According to r2SCAN+SOC, TiMnCoSi in F-43m has a valence split off energy of 0.021 eV, a valence spin splitting of 0.00 meV and a conduction spin splitting of 0.00 meV.
According to r2SCAN+SOC, hole transport in CdP2 in I4122 (remark: The undoped crystal's own electrons and holes change the coefficient by 10 μV/K or more up to 10¹⁸ per cm³ at 900 K, and the second set's often at heavier doping and lower temperature too. Those values hang on the gap, and on giving electrons and holes the same relaxation time. r2SCAN usually makes a gap too narrow. HSE06 gives these bands a gap of 1.36 eV) has a Seebeck coefficient at 600 K (doping 1e+18 per cm³) of 584 μV/K, a Seebeck coefficient at 600 K (doping 1e+19 per cm³) of 387 μV/K, a Seebeck coefficient at 600 K (doping 1e+20 per cm³) of 198 μV/K and a Seebeck coefficient at 600 K (doping 1e+21 per cm³) of 59 μV/K.
According to HSE06, Sr2TiVO6 in C2/m has a calculated band gap of 1.73 eV.
At the r2SCAN+rVV10 level, Cmcm ZrSi2(010) on Pnma CaMnO3(010) (remark: this method failed a lab check: work of separation) shows a work of separation of 5.25 J/m².
According to PET-OMAD-S (machine-learned potential), HfTiVSi6 in Cm (remark: doubtful: it relaxed to a cell whose proportions differ from the given one's by over 8%) has a lowest optical phonon at the zone centre (negative if imaginary) of 82.38 cm⁻¹.
At the r2SCAN level, a Ga2TaSbO8(010) slab in Cmmm (top layer 2 O, then Ga2TaSbO4) shows a surface energy of 0.50 J/m².
At the r2SCAN+rVV10 level, CsHgSiTe3 in C2/m shows an energy above hull of 45 meV/atom, a cohesive energy of 2.79 eV/atom, a density of 5.57 g/cm³ and a formation energy with spin-orbit coupling of -0.486 eV/atom.
According to r2SCAN, CsPd2Hg in R-3m has a resistivity times mean free path along worst axis of 138 ×10⁻¹⁶ Ω m².